First-principles data

crystal	space group	theory	electronic permittivity	refractive index	birefringence	reflectance below the gap	electronic polarisability [Å³ per formula unit]
In3SeF7	P3m1	HSE	2.32	1.52	0.086	0.043	16.6